DFT results

D03 Mg3Tb by PBEsol+SOC -> calculated band gap 0.0 eV